{"compound": "OsBr4", "space_group": "No. 61", "method": "r2SCAN+rVV10", "electron band mass [m_0]": 8.30}
{"compound": "SnCr2PoO8", "space_group": "No. 65", "method": "r2SCAN+U", "formation energy per atom [eV per atom]": -1.71}
{"compound": "Ba4SbTe2Br", "space_group": "No. 139", "system": "(100) surface, film thickness 13.8 Å", "method": "HISS", "calculated minimum direct energy gap [eV]": 1.450}
{"compound": "CoCuO2", "space_group": "No. 2", "method": "r2SCAN+U", "net magnetization [Bohr magnetons per atom]": 0.08}
{"compound": "Fm-3m hafnium nitride (100)/Fm-3m calcium selenide (100) interface", "method": "r2SCAN+rVV10 with HSE06 band edges", "remark": "this method failed a lab check: a barrier's change between two metals on one substrate", "electron barrier height [eV]": 0.154, "hole barrier height [eV]": 2.69}
{"compound": "In3PAs2", "space_group": "No. 156", "system": "neutral vacant In site (site 6 of 6), 48-atom supercell", "method": "r2SCAN+rVV10", "remark": "doubtful: the moment doesn't fit the electron count, so bands are partly filled on this k-mesh", "total magnetization of the cell [μB]": 0.556, "maximum atom-resolved spin moment [μB]": 0.123}
{"compound": "Ti4SbAs2P", "space_group": "P-3m1", "method": "DFT (r2SCAN)", "number of electrons in occupied 3d states per Ti atom": 2.9, "centroid of the occupied Ti 3d PDOS (E_F = 0) [eV]": -2.35, "number of electrons in occupied 5s states per Sb atom": 1.6, "centroid of the occupied Sb 5s PDOS (E_F = 0) [eV]": -10.16, "number of electrons in occupied 5p states per Sb atom": 3.8, "centroid of the occupied Sb 5p PDOS (E_F = 0) [eV]": -3.45}
{"compound": "GaY4GeN", "space_group": "No. 63", "method": "DFT (r2SCAN)", "nearest-neighbour Y–N distance [Å]": 2.29, "nearest-neighbour Y–Ga distance [Å]": 2.97, "nearest-neighbour Y–Ge distance [Å]": 2.98}